Computed values

At the r2SCAN meta-GGA level, monoclinic Cs3Na2TaO5 (space group Cc, no. 9) shows a volume of 20.9 Å³ per atom.

According to r2SCAN meta-GGA, tetragonal YCd2In (space group P4/mmm, no. 123) has a volume of 23.8 Å³ per atom.

At the r2SCAN meta-GGA level, RbCdAs (space group P-6m2) shows a volume of 32.6 Å³ per atom.

At the r2SCAN meta-GGA level, tetragonal Cu2HfO4 (space group I41/a, no. 88) shows a volume of 10.1 Å³ per atom.